r²SCAN gives Ti<sub>2</sub>Pt<sub>2</sub>InSb (I-42d, tetragonal) (+2.4% biaxial strain in the (001) plane) a calculated energy gap of 0.85 eV.
HSE06 gives PTeS<sub>3</sub> (P2<sub>1</sub>/c, monoclinic) a calculated energy gap of 1.77 eV.
WC gives CuPt-ordered In<sub>2</sub>PAs a calculated energy gap of 0.00 eV.
r2SCAN+rVV10 predicts that La<sub>4</sub>PtBr<sub>5</sub> (P-1, triclinic) has a calculated energy gap of 0.18 eV.